First-principles data

cubic cesium tin bromide was studied in MACE-MPA-0 (machine-learned potential), where its conventional cell volume (5 atoms) equals 203.8 Å³. Within DFT (PBEsol), AlBP2 (Cm) is found to have a volume of the unit cell (24 atoms) of 397.3 Å³. Within DFT (r2SCAN), Li₃RhNp₂Se₆ (C2/m) is found to have a volume of the unit cell of 538.8 Å³, a number of formula units Z of 2 and a volume per atom of 22.45 Å³. PbSn₃O₄ (P4/nmm) was studied in DFT (r2SCAN), where its volume of the conventional unit cell equals 302.6 Å³ and its number of formula units Z equals 2.